Calculations on monoclinic strontium indium iodide SrIn2I8 [C2/m] with r²SCAN+rVV10 yield a bulk modulus B of 8 GPa.
With r²SCAN+rVV10, we obtain for 1T-NbTe2 a bulk modulus B of 34 GPa.
Calculations on V16N17 [P1] with DFT-r2SCAN yield a bulk modulus B of 331 GPa.
With DFT-HSE06, we obtain for tetragonal ordered Hf0.5Zr1.5P [I4mm] a bulk modulus B of 140 GPa.
Calculations on cubic scandium indium sulfide Sc2InS4 [Fd-3m] with DFT-r2SCAN yield a bulk modulus B of 58 GPa.
With DFT-r2SCAN, we obtain for PaAlC2 [P3m1] a bulk modulus B of 166 GPa.
With DFT-r2SCAN, we obtain for cubic scandium hafnium nitride ScHf3N4 [Pm-3m] a bulk modulus B of 268 GPa.
Calculations on monoclinic SiTe2 [P2_1/c] with r²SCAN+rVV10 yield a bulk modulus B of 15 GPa.
With PET-OMat-S (machine-learned potential), we obtain for triclinic calcium magnesium aluminum selenide CaMg2Al2Se6 [P1] a bulk modulus B of 30 GPa.
Calculations on orthorhombic thallium niobium vanadium oxide TlNbV2O8 [Pnma] with DFT-r2SCAN yield a bulk modulus B of 28 GPa.
Calculations on Sc2HfN2 [R-3m] with DFT-r2SCAN yield a bulk modulus B of 143 GPa.
With DFT-r2SCAN, we obtain for orthorhombic calcium rhodium platinum phosphide Ca2RhPtP2 [Pmc2_1] a bulk modulus B of 100 GPa.
Calculations on monoclinic barium manganese aluminum fluoride BaMnAlF7 [C2/c] with r²SCAN+U yield a bulk modulus B of 74 GPa.
Calculations on hexagonal calcium silicide Ca3Si4 [P6_3/m] with DFT-r2SCAN yield a bulk modulus B of 61 GPa.
Calculations on orthorhombic intermetallic Cr2Rh3Pt3 [Pmmm] with DFT-r2SCAN yield a bulk modulus B of 232 GPa.
With DFT-r2SCAN, we obtain for cubic intermetallic CaYIr4 [F-43m] a bulk modulus B of 199 GPa.
With DFT-r2SCAN, we obtain for hexagonal intermetallic CaGa2 [P6_3/mmc] a bulk modulus B of 55 GPa.
With DFT-PBEsol, we obtain for tetragonal intermetallic TaNiGa2 [P4/mmm] a bulk modulus B of 177 GPa.
Calculations on orthorhombic intermetallic Sr4TlSn3 [Pmm2] with DFT-r2SCAN yield a bulk modulus B of 35 GPa.
Calculations on orthorhombic Hg(OH)F [P2_12_12_1] with DFT-r2SCAN yield a bulk modulus B of 45 GPa.
Calculations on monoclinic La4N2Te3 [C2/c] with PET-OMAD-S (machine-learned potential) yield a bulk modulus B of 45 GPa.
With DFT-r2SCAN, we obtain for orthorhombic SbAs [Pnma] a bulk modulus B of 23 GPa.
With DFT-r2SCAN, we obtain for orthorhombic intermetallic Zr2Ni3Al5 [Cmc2_1] a bulk modulus B of 137 GPa.
With DFT-r2SCAN, we obtain for tetragonal intermetallic TiMn2Ga5 [I4/mmm] a bulk modulus B of 97 GPa.